## Ta12FeOs3 (I4/mmm)
PBEsol+DMFT results
largest local d moment surviving at long times in the paramagnet: 0.721 μ_B
largest instantaneous d-shell moment m_inst: 1.907 μ_B
quasiparticle mass enhancement: 1.242

## Ni2GaGeO6 (R3), neutral Ga vacancy, 40-atom cell
PBEsol+DMFT results
largest local d moment surviving at long times in the paramagnet: 1.726 μ_B
largest instantaneous d-shell moment m_inst: 1.828 μ_B

## MnFeSi2 (P4/mmm)
PBEsol+DMFT results
largest local d moment surviving at long times in the paramagnet: 0.323 μ_B
largest instantaneous d-shell moment m_inst: 1.781 μ_B

## nickel phosphorus triselenide (NiPSe3) (C2/m), sheet, 1 layer
PBEsol+DMFT results
remark: not the ground state
largest local d moment surviving at long times in the paramagnet: 1.780 μ_B
largest instantaneous d-shell moment m_inst: 1.853 μ_B

## Ti2TaMoCo12 (Fmm2), at 2.5 GPa
PBEsol+DMFT results
largest local d moment surviving at long times in the paramagnet: 0.323 μ_B
largest instantaneous d-shell moment m_inst: 1.762 μ_B
quasiparticle mass enhancement: 1.539

## Cu3Ru3Ir2 (P-6m2), 1 + 1 superlattice
PBEsol+DMFT results
largest local d moment surviving at long times in the paramagnet: 0.234 μ_B
largest instantaneous d-shell moment m_inst: 1.597 μ_B
quasiparticle mass enhancement: 1.164

## TaRh2 (Cmcm)
PBEsol+DMFT results
largest local d moment surviving at long times in the paramagnet: 0.064 μ_B
largest instantaneous d-shell moment m_inst: 1.257 μ_B
quasiparticle mass enhancement: 1.077

## V3As2 (P4/m)
PBEsol+DMFT results
largest local d moment surviving at long times in the paramagnet: 1.885 μ_B
largest instantaneous d-shell moment m_inst: 2.515 μ_B

## ZrVGe (I4/mmm)
PBEsol+DMFT results
largest local d moment surviving at long times in the paramagnet: 0.248 μ_B
largest instantaneous d-shell moment m_inst: 1.881 μ_B
quasiparticle mass enhancement: 1.237

## BaPdO3 (P63/mmc)
PBEsol+DMFT results
largest local d moment surviving at long times in the paramagnet: 0.000 μ_B
largest instantaneous d-shell moment m_inst: 1.109 μ_B

## ZrTiSn (I4/mmm)
PBEsol+DMFT results
largest local d moment surviving at long times in the paramagnet: 0.508 μ_B
largest instantaneous d-shell moment m_inst: 1.713 μ_B
quasiparticle mass enhancement: 1.412

## ZrMnP (Pnma), (010) face, 7.2 Å film
PBEsol+DMFT results
largest local d moment surviving at long times in the paramagnet: 3.153 μ_B
largest instantaneous d-shell moment m_inst: 3.376 μ_B

## Pd2Te (P63/mmc)
PBEsol+DMFT results
largest local d moment surviving at long times in the paramagnet: 0.030 μ_B
largest instantaneous d-shell moment m_inst: 0.709 μ_B
quasiparticle mass enhancement: 1.042

## MnIrCoAl (F-43m), (110) surface, 6.2 Å film
PBEsol+DMFT results
largest local d moment surviving at long times in the paramagnet: 3.692 μ_B
largest instantaneous d-shell moment m_inst: 3.831 μ_B

## V3Cr3Sb2 (R32), at 5 GPa
PBEsol+DMFT results
largest local d moment surviving at long times in the paramagnet: 0.313 μ_B
largest instantaneous d-shell moment m_inst: 2.029 μ_B
quasiparticle mass enhancement: 1.340

## Mn2Co4SiGe (P4/nmm), 2 + 2 superlattice
PBEsol+DMFT results
largest local d moment surviving at long times in the paramagnet: 3.358 μ_B
largest instantaneous d-shell moment m_inst: 3.545 μ_B

## fcc Fe (Fm-3m), -1.5% uniaxial strain along [110], other dimensions held
PBEsol+DMFT results
largest local d moment surviving at long times in the paramagnet: 1.537 μ_B
largest instantaneous d-shell moment m_inst: 2.302 μ_B
quasiparticle mass enhancement: 3.726

## FeCoIn (P3m1)
PBEsol+DMFT results
largest local d moment surviving at long times in the paramagnet: 2.524 μ_B
largest instantaneous d-shell moment m_inst: 2.736 μ_B

## Mn2IrO4 (Imma), Imma order with 46% unlike pairs
PBEsol+DMFT results
remark: not the ground state
largest local d moment surviving at long times in the paramagnet: 4.794 μ_B
largest instantaneous d-shell moment m_inst: 4.815 μ_B

## MoAl5 (P6322)
PBEsol+DMFT results
largest local d moment surviving at long times in the paramagnet: 0.085 μ_B
largest instantaneous d-shell moment m_inst: 1.728 μ_B

## BaLaTi2O5 (P4/mmm)
PBEsol+DMFT results
largest local d moment surviving at long times in the paramagnet: 0.192 μ_B
largest instantaneous d-shell moment m_inst: 1.335 μ_B

## Ru3RhCo6 (P3m1)
PBEsol+DMFT results
largest local d moment surviving at long times in the paramagnet: 0.823 μ_B
largest instantaneous d-shell moment m_inst: 1.660 μ_B
quasiparticle mass enhancement: 1.923

## ScRhNi2 (P4/mmm)
PBEsol+DMFT results
largest local d moment surviving at long times in the paramagnet: 0.219 μ_B
largest instantaneous d-shell moment m_inst: 1.163 μ_B
quasiparticle mass enhancement: 1.693

## HfPd (Pmma)
PBEsol+DMFT results
largest local d moment surviving at long times in the paramagnet: 0.007 μ_B
largest instantaneous d-shell moment m_inst: 0.830 μ_B
quasiparticle mass enhancement: 1.009